Simulation summary

formula  symmetry  case  method  remark  result
tetragonal Cu1 In2 Mn1 Se4  #121  -  r2SCAN+rVV10  -  log-log slope of magnetic moment versus volume 0.19; K 51.0 GPa
a-Al0.63Sc0.23Si0.14O0.628N0.628  -  -  r2SCAN+rVV10  a learned potential made the glass  ion-clamped dielectric constant 3.96; ε(0) 11.6
tetragonal Al1 Mo3 V4  #123  -  r²SCAN  -  energy width ΔE of the hyperbolic window 0.00 eV; mean imaginary dielectric constant ε₂ due to interband transitions at wavelengths of 800 to 2500 nm 59
Zr3IrN  Cmcm  -  r²SCAN  -  worst-axis resistivity scaling figure of merit ρ_0 × λ 26.3 ×10⁻¹⁶ Ω m²
orthorhombic Cu2 La3 Te7  #40  -  r2SCAN+rVV10  -  closest Cu–Te contact distance 2.58 Å; first-neighbor distance r(Te–Te) 3.09 Å; closest La–Te contact distance 3.12 Å
RbSnAs  P3m1  -  r2SCAN + spin-orbit coupling  -  valence-band spin-splitting energy 61 meV; spin-orbit-induced spin splitting in the conduction band 18 meV; spin-splitting strength α in the conduction band 0.75 eV Å
orthorhombic Li1 Ni3 Si1  #63  -  r²SCAN  -  heat of formation -0.36 eV atom⁻¹
monoclinic As1 Mg1 P1 Si1  #9  -  r²SCAN  -  hole effective mass at 17 degrees from the direction perpendicular to the ab plane 0.31 m0; hole mass along the b-axis 0.62 m0; hole eff. mass (17° from a) 0.65 m0
trigonal In5 K1 Te6  #164  spin-orbit: if heavy  Ziman's formula (on r2SCAN's electron-phonon coupling, with PBEsol's spin-orbit correction)  -  r2SCAN phonon-limited temperature coefficient of resistivity α at 300 K with any correction for spin-orbit coupling 0.341 % per K
monoclinic Cl6 In1 Mg1 Ti1  #9  -  r2SCAN+U+rVV10 shifted to the HSE06 gap  -  n(589 nm) at 4° from the a axis 1.94; refractive index n along [010] at λ = 589 nm 1.95; refractive index at 589 nm nearly normal to the ab plane 2.01
SrTe3O8  P42/m  O vacancy, site 8k at 0.19 0.59 0.19, in the growth that favours it most  r2SCAN with HSE06 band edges  further charges may be stable  ΔH_f (E_F = E_VBM + E_g/2) 0.84 eV
Rh(111) (Fm-3m)/Pd13Te3(111) (Fd-3m) junction  -  -  r2SCAN+rVV10  -  work per unit area to separate the interface into two free surfaces 3.15 J/m²; shortest nearest-neighbor distance across the interface 2.59 Å; work function difference (Rh minus Pd13Te3) 0.63 eV